Mg2B2O5 [P-1], Li on Mg's site, site 2i at 0.27 0.63 0.9; r²SCAN with HSE06 band edges (remark: further charges may be stable); full width at half maximum of the emission band at 300 K for electron capture at charge 0: 0.89 eV
monoclinic FeCr(PO4)2 [#11]; HSE06; high-frequency relative permittivity: 3.53; optical refractive index: 1.88; optical anisotropy Δn: 0.059; normal-incidence reflectance below the band gap: 0.093; electronic polarizability αe: 14.5 Å³ per formula unit
Fm-3m Ag(111) on Aea2 Si2CN4(100); r²SCAN+rVV10 (remark: this method failed a lab check: work of separation); work of separation: 0.896 J/m²
orthorhombic Ag2Au2Zn7 [#44]; r2SCAN; N(EF) including spin-orbit coupling: 0.21 per eV per atom
cubic Ni8RhS8 [#225]; r2SCAN; C_abs/V of a small sphere in water (400–700 nm): 21 μm²/μm³; C_abs/V of a small sphere in water (700–1350 nm): 7.2 μm²/μm³
tetragonal Zn2SnSiAs4 [#121]; r²SCAN with spin–orbit coupling (remark: The undoped crystal's own electrons and holes change the coefficient by 10 μV/K or more up to 10¹⁹ per cm³ at 600 K and up to 10¹⁹ at 900 K, and the second set's often at heavier doping and lower temperature too. Those values, of which some even have their sign reversed, hang on the gap, and on giving electrons and holes the same relaxation time. r2SCAN usually makes a gap too narrow. HSE06 gives these bands a gap of 0.69 eV); σa/τ (undoped, 300 K): 0.0038 ×10¹⁸ per Ω m s; σa/τ (undoped, 600 K): 0.24 ×10¹⁸ per Ω m s; σa/τ (undoped, 900 K): 1.3 ×10¹⁸ per Ω m s; σcc/τ at zero doping and T = 300 K: 0.0023 ×10¹⁸ per Ω m s; σcc/τ at zero doping and T = 600 K: 0.15 ×10¹⁸ per Ω m s; σcc/τ at zero doping and T = 900 K: 0.79 ×10¹⁸ per Ω m s
rhombohedral VSb3(PO4)6 [#146]; r²SCAN+U; C15: 3.5 GPa
orthorhombic Sc3InO2 [#59]; r2SCAN; worst-axis ρ0λ: 85.2 ×10⁻¹⁶ Ω m²
orthorhombic As2S5 [#43]; SCAN+rVV10; E_form: -0.14 eV atom⁻¹; vs expt.: As2S5 (amorphous): formation enthalpy -34.76 kcal/mol (298 K)
tetragonal TlFe(AsO4)2 [#119]; r²SCAN with spin–orbit coupling; magnetocrystalline anisotropy energy per unit volume: 0.051 MJ/m³; magnetic anisotropy energy (MAE): 0.046 meV per magnetic atom
trigonal La3Sb2S [#164]; r²SCAN+rVV10; B0: 65 GPa
K2PdTeS [Imm2]; r²SCAN+rVV10 shifted to the HSE06 gap; refractive index along the a axis at 589 nm: 3.58; nb(589 nm): 2.10; real part of the refractive index for E ∥ c at 589 nm: 2.87